trigonal W3ReS4Se4 (#156) by PBE+D3(BJ) -> cell volume V 221.6 Å³, number of atoms in the cell 12
Zr6MnAu (Pmmm) by MACE-MPA-0 (machine-learned potential) -> unit cell volume (8 atoms) 167.3 Å³
rhombohedral Ba3Y4O9 (#148) by r2SCAN+rVV10 -> unit cell volume (hexagonal axes) 811.2 Å³, number of formula units Z 3
rutile magnesium fluoride (#136) by r2SCAN+U -> unit cell volume 65.10 Å³, number of atoms in the cell 6, volume per atom 10.85 Å³